Computed values

| Formula | Space group | Functional | Remark | Result |
|---|---|---|---|---|
| orthorhombic aluminum tungsten oxide Al2W3O12 | Pbcn | SCAN | without LO-TO splitting | highest zone-center phonon frequency 1070 cm⁻¹ |
| monoclinic niobium antimonide NbSb2 | C2/m | DFT (r2SCAN) | - | permittivity at 633 nm (ε1) 17; permittivity at 633 nm (ε2) 20 |